First-principles data

1. Au2Ga2Sb in P63/mmc: GGA-PBEsol volume 21 Å^3/atom
2. As1 Cd4 I2 Sb1 in I-4: GGA-PBEsol (remark: doubtful) ε_∞ (isotropic average) 8.767, polarization-averaged long-wavelength refractive index 2.961